Simulation summary

When CrBO3 (R-3c) is calculated with DFT (r2SCAN), the shear modulus is 125 GPa and the Young's modulus is 314 GPa.

When CN₂Sc₆ (C2/m, #12) is calculated with DFT (r2SCAN), the shear modulus is 60.9 GPa, the Young's modulus is 152 GPa, the Poisson ratio is 0.25, the density is 3.47 g/cm³, the hydrostatic bulk modulus is 99.0 GPa and the universal anisotropy index is 1.6.

When CaO₈Si₃Zn (P1̄, #2) is calculated with DFT (r2SCAN), the shear modulus is 42.0 GPa, the Young's modulus is 108 GPa, the Poisson ratio is 0.29, the density is 3.13 g/cm³, the hydrostatic bulk modulus is 80.5 GPa and the universal anisotropy index is 0.78.

When Ni2In-type GaMnPt is calculated with DFT (r2SCAN), the shear modulus is 49 GPa and the Young's modulus is 132 GPa.

When AgMgCo2F8 (Amm2) is calculated with r²SCAN+U, the shear modulus is 24.0 GPa, the Young's modulus is 66.9 GPa, the Poisson ratio is 0.40, the density is 4.57 g/cm³, the hydrostatic bulk modulus is 106 GPa and the universal anisotropy index is 7.5.

We ran DFT (r2SCAN) on Al₅CoMn (Cmcm, #63) and found that its shear modulus is 79 GPa and its Young's modulus is 194 GPa.

We ran DFT (r2SCAN) on GeNi₂Zn₂ (P3̄m1, #164) and found that its shear modulus is 61.5 GPa, its Young's modulus is 161 GPa, its Poisson ratio is 0.31, its density is 7.92 g/cm³, its hydrostatic bulk modulus is 138 GPa and its universal anisotropy index is 0.26.

We ran DFT (r2SCAN) on CuYZn (P6̄m2, #187) and found that its shear modulus is 25.8 GPa, its Young's modulus is 69.9 GPa, its Poisson ratio is 0.36, its density is 6.28 g/cm³, its hydrostatic bulk modulus is 77.3 GPa and its universal anisotropy index is 0.16.

When AlS₈V₄ (F4̄3m, #216) is calculated with DFT (r2SCAN), the shear modulus is 49.3 GPa, the Young's modulus is 123 GPa, the Poisson ratio is 0.25, the density is 3.54 g/cm³, the hydrostatic bulk modulus is 81.5 GPa and the universal anisotropy index is 0.13.

We ran DFT (r2SCAN) on BeN₄Si₂Zn (I4̄, #82) and found that its shear modulus is 151 GPa, its Young's modulus is 370 GPa, its Poisson ratio is 0.23, its density is 4.18 g/cm³, its hydrostatic bulk modulus is 224 GPa and its universal anisotropy index is 0.69.

When IrRh₄Sn₃Sr₂ (P4̄m2, #115) is calculated with DFT (r2SCAN), the shear modulus is 35.7 GPa, the Young's modulus is 96.6 GPa, the Poisson ratio is 0.35, the density is 8.86 g/cm³, the hydrostatic bulk modulus is 109 GPa and the universal anisotropy index is 0.07.

We ran DFT (r2SCAN) on CaInSc (P6₃/mmc, #194) and found that its shear modulus is 37 GPa and its Young's modulus is 88 GPa.

We ran DFT (r2SCAN) on Hf2TiNi4As4 (Pm) and found that its shear modulus is 70.2 GPa, its Young's modulus is 182 GPa, its Poisson ratio is 0.30, its density is 9.21 g/cm³, its hydrostatic bulk modulus is 150 GPa and its universal anisotropy index is 0.08.

When Be₁₇Mg₂ (R3̄m, #166) is calculated with DFT (r2SCAN), the shear modulus is 95 GPa and the Young's modulus is 219 GPa.

When BaLaCuRuO6 (P1) is calculated with DFT (r2SCAN), the shear modulus is 57.5 GPa, the Young's modulus is 153 GPa, the Poisson ratio is 0.33, the density is 7.02 g/cm³, the hydrostatic bulk modulus is 144 GPa and the universal anisotropy index is 0.29.

When Ga₂Se₅Sr₂ (Pna2₁, #33) is calculated with DFT (r2SCAN), the shear modulus is 16 GPa and the Young's modulus is 42 GPa.

We ran r²SCAN+rVV10 on Ca8AuSb5 (I-4) and found that its shear modulus is 23.6 GPa, its Young's modulus is 59.6 GPa, its Poisson ratio is 0.26, its density is 4.52 g/cm³, its hydrostatic bulk modulus is 41.7 GPa and its universal anisotropy index is 0.39.

We ran r²SCAN+rVV10 on BrInPb₂Te₂ (P2₁/m, #11) and found that its shear modulus is 10 GPa and its Young's modulus is 25 GPa.

When C₈H₈Ag₂N₆O₁₁Zn (P1̄, #2) is calculated with r²SCAN+rVV10, the shear modulus is 11.5 GPa, the Young's modulus is 31.3 GPa, the Poisson ratio is 0.36, the density is 2.97 g/cm³, the hydrostatic bulk modulus is 30.5 GPa and the universal anisotropy index is 3.4.

When Co₅Fe₂Si (Pbam, #55) is calculated with DFT (r2SCAN), the shear modulus is 88 GPa and the Young's modulus is 230 GPa.

When Sc12TiAl3 (P4/mmm) is calculated with DFT (r2SCAN), the shear modulus is 39.7 GPa, the Young's modulus is 98.5 GPa, the Poisson ratio is 0.24, the density is 3.13 g/cm³, the hydrostatic bulk modulus is 63.6 GPa and the universal anisotropy index is 0.49.

We ran DFT (r2SCAN) on O₁₂Rh₂S₃ (R3̄, #148) and found that its shear modulus is 43.0 GPa, its Young's modulus is 108 GPa, its Poisson ratio is 0.26, its density is 3.88 g/cm³, its hydrostatic bulk modulus is 74.2 GPa and its universal anisotropy index is 0.80. In experiments on it, the density is 3.94 g/cm³.

When Y2CuInTe4 (Cmcm) is calculated with r²SCAN+rVV10, the shear modulus is 21.1 GPa, the Young's modulus is 54.1 GPa, the Poisson ratio is 0.28, the density is 5.98 g/cm³, the hydrostatic bulk modulus is 41.8 GPa and the universal anisotropy index is 0.80.

We ran DFT (r2SCAN) on Ti5Pd (Cmmm) and found that its shear modulus is 46 GPa and its Young's modulus is 122 GPa.

When Au₄O₄Si (P4₂/n, #86) is calculated with DFT (r2SCAN), the shear modulus is 15 GPa and the Young's modulus is 44 GPa.

When trirutile Cr₂O₆W is calculated with r²SCAN+U, the shear modulus is 115 GPa, the Young's modulus is 296 GPa, the Poisson ratio is 0.29, the density is 6.81 g/cm³, the hydrostatic bulk modulus is 232 GPa and the universal anisotropy index is 1.7. In experiments on it, the density is 6680 kg/m³.

When In₄Se₂Te (Pnnm, #58) is calculated with r²SCAN+rVV10, the shear modulus is 16 GPa and the Young's modulus is 40 GPa.

When MnO₆Sb₂Se (C2/c, #15) is calculated with r²SCAN+U, the shear modulus is 20.3 GPa, the Young's modulus is 51.2 GPa, the Poisson ratio is 0.26, the density is 5.20 g/cm³, the hydrostatic bulk modulus is 33.3 GPa and the universal anisotropy index is 5.6.

When Ba₁₄Li₅N₆Na₁₁ (F4̄3m, #216) is calculated with DFT (r2SCAN), the shear modulus is 4.7 GPa, the Young's modulus is 12.2 GPa, the Poisson ratio is 0.29, the density is 2.68 g/cm³, the hydrostatic bulk modulus is 9.5 GPa and the universal anisotropy index is 0.39.

We ran DFT (r2SCAN) on Al₂Sc₈Sn (C2/m, #12) and found that its shear modulus is 39.3 GPa, its Young's modulus is 99.0 GPa, its Poisson ratio is 0.26, its density is 3.61 g/cm³, its hydrostatic bulk modulus is 68.3 GPa and its universal anisotropy index is 2.6.

We ran DFT (r2SCAN) on AgMnZn₂ (P4/mmm, #123) and found that its shear modulus is 38.4 GPa, its Young's modulus is 102 GPa, its Poisson ratio is 0.33, its density is 8.14 g/cm³, its hydrostatic bulk modulus is 101 GPa and its universal anisotropy index is 2.4.

We ran r²SCAN+rVV10 on As₃La₆S₂Sb (C2/m, #12) and found that its shear modulus is 42.2 GPa, its Young's modulus is 106 GPa, its Poisson ratio is 0.26, its density is 5.94 g/cm³, its hydrostatic bulk modulus is 72.4 GPa and its universal anisotropy index is 1.2.